compound, space group, functional, result
paraelectric SbSI, -, r²SCAN+D4, unit cell volume 367.1 Å³; number of formula units Z 4; volume per atom 30.59 Å³
Na2ScO6Cl, R-3, MS2, "unit cell volume (hexagonal axes, Z = 3) 304.1 Å³; volume per atom 10.14 Å³"
Cd5STe3Se, P1, DFT-PBEsol, unit cell volume 307.9 Å³; number of atoms in the cell 10; volume per atom 30.79 Å³
CrCuSe4, "P2/m, no. 10", hybrid DFT (HSE06), cell volume V (6 atoms) 127.7 Å³
CdHgSTe, "R3m, no. 160", DFT (LDA), unit-cell volume (hexagonal axes) 344.8 Å³; number of formula units Z 3
MoCrAsP3, Cm, PET-OMat-S (machine-learned potential), unit cell volume (Z = 2) 173.3 Å³
Al3PO7, "R3m, no. 160", DFT (r2SCAN), unit-cell volume (hexagonal axes) 334.3 Å³; number of atoms in the cell 33
ordered SnS0.5Te0.5, "Amm2, no. 38", SCAN+rVV10, unit cell volume 223.7 Å³; number of atoms in the cell 8